r2SCAN+rVV10 predicts that TbLiCs2Cl6 (Fm-3m) has a highest Cl NQR frequency of 3.90 MHz.
r²SCAN gives Ir3Rh4Co2 (C2/m) a highest Co NQR frequency of 3.20 MHz.
r²SCAN predicts that TcGaSr2O6 (Fm-3m) has a highest O NQR frequency of 1.23 MHz.
r²SCAN predicts that Hg2CuF8 (C2/m) has a highest Cu NQR frequency of 6.42 MHz.
r²SCAN predicts that RuCoTiSc (P4mm) has a highest Ru NQR frequency of 8.91 MHz.
r²SCAN gives IrRbCs2O6 (Fm-3m) a highest O NQR frequency of 0.581 MHz.